crystal  symmetry  method  result
CrNbCN  R3m  PET-OMat-S (machine-learned potential)  unit-cell volume (hexagonal axes) 121.6 Å³; number of formula units Z 3
Y2GaSi2  No. 127  HISS  cell volume V 202.9 Å³; number of atoms in the cell 10
MgZnAl4As4Te2  No. 26  r²SCAN  unit cell volume 609.4 Å³; number of formula units Z 2
HfCuAu4  No. 12  r²SCAN  volume of the conventional unit cell (Z = 2) 205.8 Å³
NaI (sodium iodide)  No. 225  PET-OMAD-S (machine-learned potential)  cell volume V (8 atoms) 263.2 Å³; volume per atom 32.90 Å³
Ca4RuSn  No. 15  r²SCAN  volume of the unit cell 703.0 Å³; number of atoms in the cell 24; volume per atom 29.29 Å³
alpha-germanium selenide  -  LDA  unit cell volume 174.0 Å³; number of formula units Z 4; volume per atom 21.75 Å³
RbAuI3  No. 12  PBEsol  unit cell volume (Z = 4) 781.6 Å³
HgP2  No. 33  r²SCAN  conventional cell volume (Z = 4) 276.8 Å³
LiCa4Al3N6  No. 229  HSE06  volume of the conventional unit cell 447.2 Å³; number of formula units Z 2
GaAlN2  No. 8  PBEsol  cell volume V 262.1 Å³; number of formula units Z 6
LaAgGa3  No. 119  LDA  unit-cell volume (Z = 2) 192.3 Å³